Calculated properties

Formula	Space group	System	Theory	Remark	Result
h-BN	P63/mmc	C on N's site next to Mg on B's site	HSE06	C_N–Mg_B(-2) has rearranged away from the named sites	E_bind (C_N′ + Mg_B′ -> (C_N–Mg_B)′′, energy cost of separating the pair) 0.43 eV
MgRhIn2	Cmcm	-	r²SCAN	-	unscreened Drude plasma energy 4.83 eV; minimum unscreened ħω_p over polarizations 3.41 eV; lowest bulk plasmon energy 12.46 eV; −ε_1/ε_2 at 633 nm 0.27; solar absorptance of an opaque sample 37 %; visible light transmittance of a 10 nm film 31 %
double perovskite strontium aluminum niobate	-	Al-site P (PAl), 1/4 substitution	r²SCAN	-	net spin magnetic moment per cell 2 Bohr magnetons; maximum local spin moment 0.376 Bohr magnetons
barium triselenide	P-42_1m	Se-site N (NSe), Wyck. 2c, x/a = 0, y/b = 0.5, z/c = 0.17	r²SCAN+rVV10 with HSE06 band edges	-	trap level E_t − E_v (+/0) 0.30 eV; trap depth E_c − E_t (+/0) 1.61 eV; trap level E_t − E_v (0/-) 1.13 eV; trap depth E_c − E_t (0/-) 0.78 eV